Computed values

* Co [P6_3/mmc]: r2SCAN D_calc 9.06 g cm⁻³, formation energy ΔEcp relative to the most competing phases 15 meV per atom, cohesion energy 4.72 eV/atom, electronic density of states at the Fermi level N(EF) 0.70 per eV per atom [expt.: Co (hcp, P63/mmc): cohesive energy 4.39 eV per atom; Co (α, hexagonal, P63/mmc): density 8.9 g/cm³]
* Ca3O9TiZr2 [Pnma]: r2SCAN D_calc 4.44 g cm⁻³, formation energy ΔEcp relative to the most competing phases 15 meV per atom, cohesion energy 6.72 eV/atom
* F4KMo [P4/mmm]: r2SCAN+U D_calc 3.14 g cm⁻³, formation energy ΔEcp relative to the most competing phases 85 meV per atom
* B2Ir2Ru [R3m], spin-restricted: r2SCAN D_calc 15.08 g cm⁻³, cohesion energy 6.81 eV/atom, electronic density of states at the Fermi level N(EF) 0.56 per eV per atom